Computed values

Calculations on Co21Ge2B6 in Fm-3m with r2SCAN yield an average linear thermal expansion coefficient at 100 K of 6.3 ppm/K, an average linear thermal expansion coefficient at 200 K of 10.6 ppm/K, an average linear thermal expansion coefficient at room temperature of 12.3 ppm/K, an average linear thermal expansion coefficient at 400 K of 13.1 ppm/K, an average linear thermal expansion coefficient at 500 K of 13.6 ppm/K and an average linear thermal expansion coefficient at 700 K of 14.1 ppm/K.

Calculations on PdPtSe$_{2}$ in #47 with r2SCAN yield a modulus of elasticity in shear of 20 GPa and an E-modulus of 55 GPa.

Calculations on a tetragonal PdSe(001)/cubic InP(100) junction with r²SCAN+rVV10 with HSE06 band edges yield a valence band offset (PdSe relative to InP) of -0.04 eV and a conduction band offset (PdSe relative to InP) of -0.52 eV.

Calculations on RuIrGe$_{2}$ in #26 with PBEsol yield a bulk modulus B$_{0}$ of 213 GPa.

Calculations on NaY₂US₆ in R3, No. 146 with HSE06 yield a calculated E$_{g}$^dir of 2.86 eV.

With HSE06+D3, we obtain for LiBe$_{5}$NOF$_{12}$ in #8 a volume per atom of 16 Å³/atom.

Calculations on HgBe$_{2}$S$_{2}$Se in #160 with PBEsol yield a volume per atom of 18 Å³/atom.

With dielectric-dependent PBE0, we obtain for Be$_{2}$Ga$_{2}$O$_{5}$ on top of InP (remark: a learned potential made the glass; this method failed its lab check) a calculated electronic band gap of the insulating layer of 5.959 eV.